Computed values

Compound, Symmetry, Theory, Result
Ta12Cu3Ni, I4/mmm, r2SCAN, cell volume V 526.0 Å³; number of atoms in the cell 32; volume per atom 16.44 Å³
Mo₂Zr₃HfN₆, "P-3m1, no. 164", MACE-MPA-0 (machine-learned potential), cell volume V (12 atoms) 140.9 Å³